Computed values

Mo2Te3Se (P3m1, no. 156), at T = 300 K; r²SCAN+rVV10; lattice thermal conductivity (k_L) 19 W/mK; κ_lat without phonon-isotope scattering 21 W/mK; phonon thermal conductivity κ_ph in grains of size 100 nm 9.1 W/mK; lattice thermal diffusivity α_L 12 mm²/s; ρc_v 1.60 MJ/(m³ K); heat-capacity-weighted mean anharmonic linewidth relative to frequency (%) 0.39
lithium hexachloroiridate(IV) (Li2IrCl6) (Pnnm, no. 58); r²SCAN shifted to the HSE06 gap; calculated absorption edge offset above E_g 0.20 eV; direct absorption edge (α = 10 μm⁻¹) 1.47 eV; direct-transition absorption coefficient α(589 nm) 0.043 per μm; maximum theoretical PV efficiency for a 0.5-micrometer-thick absorber (direct absorption only) 21.1 %
CsCdAsSe3 (P2_1/c, no. 14), vacant cesium site (Va_Cs); r²SCAN+rVV10 with HSE06 band edges (remark: further charges may be stable); E_ZPL (electron capture, initial charge 0) 2.28 eV; reorganisation energy λ for electron capture by a centre of charge 0 0.36 eV; avg. phonon energy (e⁻ capture at q = 0) 19 meV; lower-bound Huang-Rhys factor for capture of an electron by the defect with charge 0 18.3; classical electron capture barrier for charge state 0 2.58 eV; PL peak position for radiative electron capture by the 0 charge state 1.92 eV
BaSrAgBi (F-43m, no. 216); DFT (PBEsol) (remark: without LO-TO splitting); highest-frequency Γ mode without LO–TO splitting 100 cm⁻¹
MoCo3Si5 (I-4m2, no. 119); optPBE-vdW; mean density of states in a window of roughly ±0.4 eV centred on E_F 0.304 states/eV per atom
RuRhPt2 (P4mm), 99Ru Mössbauer spectrum; r2SCAN meta-GGA; chemical isomer shift of Ru relative to ruthenium metal -0.12 mm/s; quadrupole coupling eQV_zz at the Ru site -0.14 mm/s; main component V_zz of the EFG tensor at Ru -1.85 ×10²¹ V/m²; electric field gradient asymmetry η at the ruthenium nucleus 0.00
CuBiSe2 (R3m, no. 160); optB88-vdW; lowest q = 0 optical phonon frequency ν_opt (minus sign if imaginary) 43.38 cm⁻¹
chalcostibite copper antimony disulfide; r²SCAN+rVV10; valence-band density-of-states effective mass 3.1 m_0; VB effective density of states at 300 K 1.4e+20 cm^-3; energy offset between the first and second valence bands 0.00 eV
Ca2NbIr4Ge3 (P-4m2, no. 115); r2SCAN meta-GGA; color coordinate L* 74; CIE 1976 a* coordinate 5; b* value 2; C*_ab 5
BaTiAs2 (P6_3/mmc, no. 194), under biaxial strain of +3.6% in the (0001) plane; HSE06 hybrid DFT; calculated energy band gap 0.0 eV
RhSbSe (Pca2_1, no. 29); r2SCAN meta-GGA; main component V_zz of the EFG tensor at Rh -4.02 ×10²¹ V/m²; electric field gradient asymmetry η at the rhodium nucleus 0.06; main component V_zz of the EFG tensor at Sb 34.9 ×10²¹ V/m²; electric field gradient asymmetry η at the antimony nucleus 0.04; magnitude of the Sb quadrupole coupling constant 458 MHz; highest NQR transition frequency for Sb 137 MHz
BaAgSi6 (P4/mmm, no. 123); DFT (PBEsol) (remark: without LO-TO splitting); highest-frequency Γ mode without LO–TO splitting 403 cm⁻¹